Simulation summary

compound	space group	theory	result
KCaSmBr6	No. 163	r²SCAN+rVV10	unit cell volume (Z = 2) 647.1 Å³; volume per atom 35.95 Å³
BaTaRhO6	No. 149	PET-OMat-S (machine-learned potential)	unit cell volume (Z = 1) 142.9 Å³
Mg3ScAg4	No. 123	SOGGA	unit cell volume 144.3 Å³; number of formula units Z 1; volume per atom 18.04 Å³
Sr2MgCu3As4	No. 115	r²SCAN	unit cell volume (10 atoms) 196.7 Å³
NbWTi2O8	No. 8	PBEsol	unit cell volume 294.6 Å³; number of atoms in the cell 24; volume per atom 12.28 Å³
CdZnO2	R-3m	LDA	unit cell volume (hexagonal axes) 132.5 Å³; number of atoms in the cell 12
CoRu2Sb	No. 225	SevenNet-0 (machine-learned potential)	unit cell volume (16 atoms) 235.5 Å³; volume per atom 14.72 Å³
NaInF4	No. 13	HSE06	unit cell volume 174.0 Å³; number of atoms in the cell 12; volume per atom 14.50 Å³
BiSb3Se3Te3	No. 160	PBE+D3(BJ)	unit cell volume (hexagonal axes) 878.7 Å³; number of formula units Z 3; volume per atom 29.29 Å³
Nb3Ir	Pm-3n	PBEsol	unit cell volume 133.2 Å³; number of atoms in the cell 8
WSeTe	No. 8	optPBE-vdW	unit cell volume 292.7 Å³; number of formula units Z 4
Mg2CdHgSe4	No. 82	HSE06	unit cell volume (16 atoms) 443.7 Å³
GaAl2P2N	No. 44	vdW-DF	unit cell volume 215.2 Å³; number of formula units Z 2
Sc2ZrGaC	P4/mmm	PBEsol	unit cell volume 87.06 Å³; number of atoms in the cell 5
zinc-blende aluminium antimonide	-	PBE	unit cell volume (8 atoms) 243.2 Å³
Co3TiS5	No. 164	r²SCAN+rVV10	unit cell volume (Z = 8) 1070 Å³